Simulation summary

| crystal | space group | method | result |
|---|---|---|---|
| C8H24As6BiN2RbS12 | R-3 | r²SCAN+rVV10 | hole effective mass in the ab plane 3.8 mₑ |
| MoO3 | Pc | r²SCAN+rVV10 | hole eff. mass (b direction) 2.5 mₑ; m_h* (3° from c*) 3.2 mₑ; hole effective mass at 3° from the a axis 14 mₑ |